{"compound": "tetragonal Ta4Nb4Ru", "space_group": "I4/mmm", "method": "r2SCAN", "number of electrons in occupied 5d states per Ta atom": 3.9, "E_F-referenced center of mass of the occupied Ta 5d partial DOS [eV]": -2.01, "number of electrons in occupied 4d states per Nb atom": 4.3, "E_F-referenced center of mass of the occupied Nb 4d partial DOS [eV]": -1.69, "number of electrons in occupied 4d states per Ru atom": 7.3, "E_F-referenced center of mass of the occupied Ru 4d partial DOS [eV]": -2.85}
{"compound": "monoclinic K4IrO4", "space_group": "C2/m", "method": "r2SCAN", "number of electrons in occupied 3p states per K atom": 5.9, "centroid of the occupied K 3p PDOS (E_VBM = 0) [eV]": -13.82, "number of electrons in occupied 5d states per Ir atom": 6.6, "centroid of the occupied Ir 5d PDOS (E_VBM = 0) [eV]": -3.83, "number of electrons in occupied 2p states per O atom": 5.0, "centroid of the occupied O 2p PDOS (E_VBM = 0) [eV]": -2.90}
{"compound": "orthorhombic Sr3Ag2Bi3", "space_group": "Cmcm", "method": "r²SCAN+rVV10", "number of electrons in occupied 4d states per Ag atom": 9.9, "E_F-referenced center of mass of the occupied Ag 4d partial DOS [eV]": -4.97, "number of electrons in occupied 6s states per Bi atom": 1.8, "E_F-referenced center of mass of the occupied Bi 6s partial DOS [eV]": -10.87, "number of electrons in occupied 6p states per Bi atom": 4.4, "E_F-referenced center of mass of the occupied Bi 6p partial DOS [eV]": -2.18}
{"compound": "K2ZnSi2O6", "space_group": "C2221", "method": "r2SCAN", "number of electrons in occupied 2p states per O atom": 5.2, "centroid of the occupied O 2p PDOS (E_VBM = 0) [eV]": -2.44}
{"compound": "Ba2Ca2Cu3HgO8", "space_group": "P4/mmm", "method": "r²SCAN+U", "number of electrons in occupied 5p states per Ba atom": 5.9, "centroid of the occupied Ba 5p PDOS (E_VBM = 0) [eV]": -11.80, "number of electrons in occupied 3d states per Cu atom": 9.2, "centroid of the occupied Cu 3d PDOS (E_VBM = 0) [eV]": -4.09, "number of electrons in occupied 5d states per Hg atom": 9.6, "centroid of the occupied Hg 5d PDOS (E_VBM = 0) [eV]": -7.93}
{"compound": "monoclinic BaCa4Au2", "space_group": "P2_1/m", "method": "r2SCAN", "number of electrons in occupied 5p states per Ba atom": 6.0, "E_F-referenced center of mass of the occupied Ba 5p partial DOS [eV]": -14.52, "number of electrons in occupied 5d states per Au atom": 9.8, "E_F-referenced center of mass of the occupied Au 5d partial DOS [eV]": -4.80}
{"compound": "trigonal ordered SrCd0.5Zn0.5OSe", "space_group": "P3m1", "method": "r2SCAN", "number of electrons in occupied 4d states per Cd atom": 10, "centroid of the occupied Cd 4d PDOS (E_VBM = 0) [eV]": -7.61, "number of electrons in occupied 3d states per Zn atom": 10, "centroid of the occupied Zn 3d PDOS (E_VBM = 0) [eV]": -5.97, "number of electrons in occupied 2p states per O atom": 5.4, "centroid of the occupied O 2p PDOS (E_VBM = 0) [eV]": -1.67}
{"compound": "monoclinic CsRb2TlCl4", "space_group": "P2/m", "method": "r²SCAN+rVV10", "number of electrons in occupied 5p states per Cs atom": 6.0, "centroid of the occupied Cs 5p PDOS (E_VBM = 0) [eV]": -6.32, "number of electrons in occupied 4p states per Rb atom": 6.0, "centroid of the occupied Rb 4p PDOS (E_VBM = 0) [eV]": -8.85, "number of electrons in occupied 6s states per Tl atom": 1.9, "centroid of the occupied Tl 6s PDOS (E_VBM = 0) [eV]": -2.93}
{"compound": "tetragonal EuPdGe3", "space_group": "I4mm", "method": "r2SCAN", "number of electrons in occupied 5d states per Eu atom": 1.7, "E_F-referenced center of mass of the occupied Eu 5d partial DOS [eV]": -3.77, "number of electrons in occupied 4f states per Eu atom": 6.8, "E_F-referenced center of mass of the occupied Eu 4f partial DOS [eV]": -0.47, "number of electrons in occupied 4d states per Pd atom": 9.2, "E_F-referenced center of mass of the occupied Pd 4d partial DOS [eV]": -4.06}
{"compound": "rhombohedral LaMg2CuAu4", "space_group": "R-3m", "method": "r2SCAN", "number of electrons in occupied 5d states per Au atom": 9.7, "E_F-referenced center of mass of the occupied Au 5d partial DOS [eV]": -4.98}
{"compound": "orthorhombic WMo5Rh6", "space_group": "Cmmm", "method": "r2SCAN", "number of electrons in occupied 5d states per W atom": 4.8, "E_F-referenced center of mass of the occupied W 5d partial DOS [eV]": -3.04, "number of electrons in occupied 4d states per Mo atom": 5.1, "E_F-referenced center of mass of the occupied Mo 4d partial DOS [eV]": -2.85, "number of electrons in occupied 4d states per Rh atom": 8.1, "E_F-referenced center of mass of the occupied Rh 4d partial DOS [eV]": -3.26}
{"compound": "tetragonal YFe9Al2", "space_group": "P4/mbm", "method": "r2SCAN", "number of electrons in occupied 4d states per Y atom": 2.3, "E_F-referenced center of mass of the occupied Y 4d partial DOS [eV]": -2.34, "number of electrons in occupied 3d states per Fe atom": 6.7, "E_F-referenced center of mass of the occupied Fe 3d partial DOS [eV]": -2.67, "number of electrons in occupied 3p states per Al atom": 2.7, "E_F-referenced center of mass of the occupied Al 3p partial DOS [eV]": -3.32}
{"compound": "rhombohedral ordered HgTe0.5S0.5", "space_group": "R3m", "method": "r²SCAN+rVV10", "number of electrons in occupied 5d states per Hg atom": 10, "E_F-referenced center of mass of the occupied Hg 5d partial DOS [eV]": -7.15, "number of electrons in occupied 5s states per Te atom": 1.9, "E_F-referenced center of mass of the occupied Te 5s partial DOS [eV]": -11.40, "number of electrons in occupied 5p states per Te atom": 4.9, "E_F-referenced center of mass of the occupied Te 5p partial DOS [eV]": -2.56}
{"compound": "monoclinic Ge2AsS2", "space_group": "C2/m", "method": "r²SCAN+rVV10", "number of electrons in occupied 4s states per Ge atom": 1.7, "E_F-referenced center of mass of the occupied Ge 4s partial DOS [eV]": -7.61, "number of electrons in occupied 4p states per Ge atom": 2.1, "number of electrons in occupied 4s states per As atom": 1.7, "E_F-referenced center of mass of the occupied As 4s partial DOS [eV]": -11.25, "number of electrons in occupied 4p states per As atom": 3.2}
{"compound": "cubic ScPdPtGa", "space_group": "F-43m", "method": "r2SCAN", "number of electrons in occupied 3d states per Sc atom": 1.8, "E_F-referenced center of mass of the occupied Sc 3d partial DOS [eV]": -3.07, "number of electrons in occupied 4d states per Pd atom": 9.3, "E_F-referenced center of mass of the occupied Pd 4d partial DOS [eV]": -3.51, "number of electrons in occupied 5d states per Pt atom": 9.0, "E_F-referenced center of mass of the occupied Pt 5d partial DOS [eV]": -3.78}
{"compound": "triclinic Re4O9Cl8", "space_group": "P-1", "method": "r²SCAN+rVV10", "number of electrons in occupied 5d states per Re atom": 4.2, "centroid of the occupied Re 5d PDOS (E_VBM = 0) [eV]": -6.08, "number of electrons in occupied 2p states per O atom": 4.5, "centroid of the occupied O 2p PDOS (E_VBM = 0) [eV]": -4.87, "number of electrons in occupied 3p states per Cl atom": 5.3, "centroid of the occupied Cl 3p PDOS (E_VBM = 0) [eV]": -3.06}
{"compound": "cubic Pa2F9", "space_group": "I-43m", "method": "r2SCAN", "number of electrons in occupied 6d states per Pa atom": 1.2, "E_F-referenced center of mass of the occupied Pa 6d partial DOS [eV]": -7.34, "number of electrons in occupied 5f states per Pa atom": 1.4, "E_F-referenced center of mass of the occupied Pa 5f partial DOS [eV]": -4.12, "number of electrons in occupied 2p states per F atom": 5.4, "E_F-referenced center of mass of the occupied F 2p partial DOS [eV]": -6.02}
{"compound": "monoclinic Ca6Te5", "space_group": "C2/m", "method": "r²SCAN+rVV10", "number of electrons in occupied 5s states per Te atom": 1.9, "centroid of the occupied Te 5s PDOS (E_VBM = 0) [eV]": -11.70, "number of electrons in occupied 5p states per Te atom": 5.4, "centroid of the occupied Te 5p PDOS (E_VBM = 0) [eV]": -3.27}
{"compound": "cubic PdAg2Au", "space_group": "F-43m", "method": "r2SCAN", "number of electrons in occupied 4d states per Pd atom": 9.5, "E_F-referenced center of mass of the occupied Pd 4d partial DOS [eV]": -2.17, "number of electrons in occupied 4d states per Ag atom": 9.9, "E_F-referenced center of mass of the occupied Ag 4d partial DOS [eV]": -4.52, "number of electrons in occupied 5d states per Au atom": 9.8, "E_F-referenced center of mass of the occupied Au 5d partial DOS [eV]": -4.15}
{"compound": "cubic NbNi5", "space_group": "F-43m", "method": "r2SCAN", "number of electrons in occupied 4d states per Nb atom": 4.4, "E_F-referenced center of mass of the occupied Nb 4d partial DOS [eV]": -3.00, "number of electrons in occupied 3d states per Ni atom": 8.8, "E_F-referenced center of mass of the occupied Ni 3d partial DOS [eV]": -2.10}
{"compound": "monoclinic C5H3ClCuN2O2", "space_group": "Pc", "method": "r²SCAN+rVV10", "number of electrons in occupied 3d states per Cu atom": 9.3, "centroid of the occupied Cu 3d PDOS (E_VBM = 0) [eV]": -2.12, "number of electrons in occupied 2p states per C atom": 2.2, "centroid of the occupied C 2p PDOS (E_VBM = 0) [eV]": -5.70, "number of electrons in occupied 2p states per O atom": 4.7, "centroid of the occupied O 2p PDOS (E_VBM = 0) [eV]": -3.60}
{"compound": "Na3Y3HfS8", "space_group": "R-3m", "method": "r2SCAN", "number of electrons in occupied 4d states per Y atom": 1.7, "number of electrons in occupied 5d states per Hf atom": 2.5, "number of electrons in occupied 3p states per S atom": 4.9, "centroid of the occupied S 3p PDOS (E_VBM = 0) [eV]": -1.66}
{"compound": "tetragonal Sr2Rh4Sn3As", "space_group": "P-4m2", "method": "r2SCAN", "number of electrons in occupied 4s states per As atom": 1.7, "E_F-referenced center of mass of the occupied As 4s partial DOS [eV]": -11.45, "number of electrons in occupied 4p states per As atom": 3.7, "E_F-referenced center of mass of the occupied As 4p partial DOS [eV]": -3.64}
{"compound": "tetragonal Y2Pt4CuGe3", "space_group": "P-4m2", "method": "r2SCAN", "number of electrons in occupied 4s states per Ge atom": 1.4, "E_F-referenced center of mass of the occupied Ge 4s partial DOS [eV]": -9.66, "number of electrons in occupied 4p states per Ge atom": 3.0, "E_F-referenced center of mass of the occupied Ge 4p partial DOS [eV]": -4.13}
{"compound": "trigonal Y3Bi2Sb", "space_group": "P-3m1", "method": "r²SCAN+rVV10", "number of electrons in occupied 4d states per Y atom": 1.9, "number of electrons in occupied 6s states per Bi atom": 1.6, "E_F-referenced center of mass of the occupied Bi 6s partial DOS [eV]": -10.81, "number of electrons in occupied 6p states per Bi atom": 3.9, "E_F-referenced center of mass of the occupied Bi 6p partial DOS [eV]": -2.25, "number of electrons in occupied 5s states per Sb atom": 1.5}
{"compound": "RhTeCl", "space_group": "C2/m", "method": "r²SCAN+rVV10", "number of electrons in occupied 4d states per Rh atom": 8.2, "centroid of the occupied Rh 4d PDOS (E_VBM = 0) [eV]": -2.20, "number of electrons in occupied 5s states per Te atom": 1.8, "centroid of the occupied Te 5s PDOS (E_VBM = 0) [eV]": -11.46, "number of electrons in occupied 5p states per Te atom": 3.8, "centroid of the occupied Te 5p PDOS (E_VBM = 0) [eV]": -3.24}
{"compound": "orthorhombic CaRuSn2", "space_group": "Cmcm", "method": "r2SCAN", "number of electrons in occupied 4d states per Ru atom": 7.7, "E_F-referenced center of mass of the occupied Ru 4d partial DOS [eV]": -1.81, "number of electrons in occupied 5s states per Sn atom": 1.5, "E_F-referenced center of mass of the occupied Sn 5s partial DOS [eV]": -7.57, "number of electrons in occupied 5p states per Sn atom": 2.9, "E_F-referenced center of mass of the occupied Sn 5p partial DOS [eV]": -2.90}
{"compound": "orthorhombic CaMgInSn", "space_group": "Pmmm", "method": "r2SCAN", "number of electrons in occupied 5s states per In atom": 1.5, "E_F-referenced center of mass of the occupied In 5s partial DOS [eV]": -5.30, "number of electrons in occupied 5p states per In atom": 2.6, "E_F-referenced center of mass of the occupied In 5p partial DOS [eV]": -2.44, "number of electrons in occupied 5s states per Sn atom": 1.6, "E_F-referenced center of mass of the occupied Sn 5s partial DOS [eV]": -7.18}
{"compound": "triclinic BaSbSe2F", "space_group": "P-1", "method": "r²SCAN+rVV10", "number of electrons in occupied 4p states per Se atom": 4.7, "centroid of the occupied Se 4p PDOS (E_VBM = 0) [eV]": -1.58, "number of electrons in occupied 2p states per F atom": 5.8, "centroid of the occupied F 2p PDOS (E_VBM = 0) [eV]": -3.95}
{"compound": "monoclinic C10H16Cl2N2O4", "space_group": "P2_1/c", "method": "r²SCAN+rVV10", "number of electrons in occupied 2p states per C atom": 2.6, "centroid of the occupied C 2p PDOS (E_VBM = 0) [eV]": -5.82, "number of electrons in occupied 1s states per H atom": 0.5, "centroid of the occupied H 1s PDOS (E_VBM = 0) [eV]": -5.71, "number of electrons in occupied 2p states per O atom": 4.6, "centroid of the occupied O 2p PDOS (E_VBM = 0) [eV]": -3.77}
{"compound": "tetragonal Y2Ir5InGa2", "space_group": "P4/mbm", "method": "r2SCAN", "number of electrons in occupied 5p states per In atom": 2.2, "E_F-referenced center of mass of the occupied In 5p partial DOS [eV]": -3.27, "number of electrons in occupied 4s states per Ga atom": 1.1, "E_F-referenced center of mass of the occupied Ga 4s partial DOS [eV]": -7.81, "number of electrons in occupied 4p states per Ga atom": 2.2, "E_F-referenced center of mass of the occupied Ga 4p partial DOS [eV]": -3.87}
{"compound": "orthorhombic Sc6SnSi2", "space_group": "Immm", "method": "r2SCAN", "number of electrons in occupied 3d states per Sc atom": 1.9, "E_F-referenced center of mass of the occupied Sc 3d partial DOS [eV]": -1.45, "number of electrons in occupied 5s states per Sn atom": 1.4, "E_F-referenced center of mass of the occupied Sn 5s partial DOS [eV]": -7.95, "number of electrons in occupied 5p states per Sn atom": 3.4, "E_F-referenced center of mass of the occupied Sn 5p partial DOS [eV]": -2.68}